Calculated properties

rigid-ion Morse (force field) gives tetragonal SrTiO₃ (remark: doubtful) a conventional cell volume of 241.4 Å³, a number of formula units Z of 4 and a volume per atom of 12.07 Å³. PBEsol predicts that MnFePt6 (P4/mmm) has a conventional cell volume (Z = 1) of 115.5 Å³. PBEsol gives HfNiZn2 (F-43m) a conventional cell volume of 227.0 Å³ and a number of atoms in the cell of 16. SevenNet-0 (machine-learned potential) predicts that tetragonal YZnGa₂ (P4/mmm) has a conventional cell volume of 77.39 Å³, a number of formula units Z of 1 and a volume per atom of 19.35 Å³. PBEsol gives monoclinic ZrTi₂N₃ (C2/m) a conventional cell volume of 245.2 Å³ and a number of formula units Z of 4. PET-OMat-S (machine-learned potential) predicts that trigonal NaRhSe₂ (P-3m1) has a conventional cell volume (4 atoms) of 84.07 Å³. RPBE gives trigonal CdZnSSe (P3m1) a conventional cell volume (4 atoms) of 102.7 Å³ and a volume per atom of 25.68 Å³. SCAN gives C15 PrPt₂ a conventional cell volume (Z = 8) of 459.6 Å³. r2SCAN gives orthorhombic Zr₂Ti₃VO₂ (Imm2) a conventional cell volume of 230.0 Å³ and a number of atoms in the cell of 16. r2SCAN predicts that monoclinic Si₃N₄ (C2/m) has a conventional cell volume of 678.2 Å³, a number of atoms in the cell of 56 and a volume per atom of 12.11 Å³. r2SCAN gives one-third collapsed orthorhombic SrNi₂P₂ a conventional cell volume (30 atoms) of 490.2 Å³. r2SCAN predicts that hexagonal ScZn₂Te₃F (P-6m2) has a conventional cell volume (Z = 1) of 149.4 Å³ and a volume per atom of 21.34 Å³. HSE06 predicts that rhombohedral Ge₃Si₃N₈ (R3) has a conventional cell volume (hexagonal axes) of 433.5 Å³ and a number of formula units Z of 3. PBE predicts that Ba2GdBiO6 (P21/c) has a conventional cell volume (20 atoms) of 331.4 Å³. SCAN gives hexagonal La₂Se₂HF (P-6m2) a conventional cell volume (6 atoms) of 122.7 Å³. HSE06+D3(BJ) gives monoclinic ZrSnSe₂Te₂ (Pm) a conventional cell volume of 163.6 Å³ and a number of formula units Z of 1. r2SCAN gives NaSiSe2 (P2/c) a conventional cell volume of 410.6 Å³ and a number of atoms in the cell of 16. PBE predicts that orthorhombic Al₃PAs₂ (Imm2) has a conventional cell volume of 271.2 Å³, a number of formula units Z of 2 and a volume per atom of 22.60 Å³. SevenNet-l3i5 (machine-learned potential) gives cubic ScNi₄Cu (F-43m) a conventional cell volume of 301.7 Å³ and a number of formula units Z of 4. SevenNet-l3i5 (machine-learned potential) predicts that Rb2AgCrI6 (P-3m1) has a conventional cell volume of 425.6 Å³ and a number of formula units Z of 1. r2SCAN predicts that tetragonal SnGe₃Si₆ (I-4m2) has a conventional cell volume of 442.5 Å³, a number of formula units Z of 2 and a volume per atom of 22.13 Å³. r2SCAN gives 12L-perovskite Ba₄GdIr₃O₁₂ a conventional cell volume of 592.0 Å³, a number of atoms in the cell of 40 and a volume per atom of 14.80 Å³. HSE12s gives tetragonal ScAsSe (I4/mmm) a conventional cell volume of 233.5 Å³ and a number of atoms in the cell of 12. MACE-MPA-0 (machine-learned potential) predicts that hexagonal Ag₃Au₃Sn₂ (P-6m2) has a conventional cell volume (Z = 1) of 156.8 Å³.